According to PBEsol+DMFT at 600 K with a fixed double counting, Mn<sub>5</sub>B<sub>6</sub> (space group Cmmm) has a minimum of the magnetic-ion character at the VBM and at the CBM (DMFT, 0 if gapless or if the gap is set by a wide band) of 0.00 % and a DMFT lasting moment m averaged over the Mn sites of 1.39 Bohr magnetons. At the r2SCAN+U level, Ba<sub>2</sub>NiTe<sub>4</sub>O<sub>10</sub>Cl<sub>2</sub> (space group P-1) shows a net spin moment of 0.00 μ_B/atom. According to HSE06 + spin-orbit coupling, the ZnCdSe (Zn content 18.75%)/ZnCdSe (Zn content 6.25%) heterojunction on a (001) ZnTe substrate has an E<sub>c</sub>(Zn<sub>0.0625</sub>Cd<sub>0.9375</sub>Se) - E<sub>c</sub>(Zn<sub>0.1875</sub>Cd<sub>0.8125</sub>Se) of -0.051 eV, an E<sub>v</sub>(Zn<sub>0.1875</sub>Cd<sub>0.8125</sub>Se) - E<sub>v</sub>(Zn<sub>0.0625</sub>Cd<sub>0.9375</sub>Se) of 0.013 eV, a calculated energy gap of Zn<sub>0.1875</sub>Cd<sub>0.8125</sub>Se of 1.456 eV and a calculated energy gap of Zn<sub>0.0625</sub>Cd<sub>0.9375</sub>Se of 1.418 eV. At the HSE06 level, a random alloy of La<sub>0.75</sub>Y<sub>0.25</sub>ScO<sub>3</sub> (space group Pnma) shows a calculated VBM–CBM gap of 5.92 eV. According to r2SCAN+rVV10, Bi<sub>2</sub>Sn<sub>2</sub>Se<sub>5</sub> (space group P-3m1) has a m<sub>h</sub>* (ab plane) of 0.40 m0 and a hole mass parallel to the c-axis of 0.36 m0. According to r2SCAN, EuAuGa (space group Pnma) has an elastic shear modulus of 26.2 GPa and a Young's modulus of 69 GPa. At the r2SCAN+rVV10 shifted to the HSE06 gap level, Rb<sub>3</sub>NpSb<sub>3</sub>Se<sub>8</sub> (space group R-3m) shows a static refractive index n(0) of 2.86, an ion-clamped dielectric constant of 8.15, a refractive index n (λ = 589 nm) of 3.33, a long-wavelength birefringence of 0.392, a refractive-index anisotropy at 589 nm of 0.657 and a direct absorption edge (α = 1 μm⁻¹) of 1.91 eV. At the r2SCAN level, Na<sub>4</sub>Pa<sub>3</sub>NpN<sub>8</sub> (space group R-3m) shows a magnetisation μ<sub>0M</sub> of 0.095 T. At the r2SCAN level, lanthanum selenite (La<sub>2</sub>(SeO<sub>3</sub>)<sub>3</sub>) (space group P-1) shows a m*<sub>DOS</sub> (electrons) of 5.3 m0, a N<sub>C</sub> (300 K) of 3e+20 cm^-3, an energy separation to the next conduction band of 0.12 eV, an effective mass (holes) of 7.8 m0, a valence-band density-of-states effective mass of 9.2 m0 and a VB effective density of states at 300 K of 7e+20 cm^-3. At the r2SCAN level, the (011) surface of Mn<sub>4</sub>Fe<sub>3</sub>Ga<sub>2</sub> (space group P-1) shows a surface energy per unit area of 1.64 J m-2. According to r2SCAN shifted to the HSE06 gap, Pb<sub>2</sub>CuNpO<sub>8</sub> (space group C2/m) has a refractive index at 589 nm in a direction 3° from the a axis of 2.41, a refractive index n for 589 nm light polarised normal to (001) of 2.65 and a refractive index at 589 nm for light polarized along b of 3.91. According to r2SCAN, CaBi<sub>2</sub>NbO<sub>8</sub> (space group Cmmm) has a ΔE<sub>f</sub> of -1.93 eV per atom.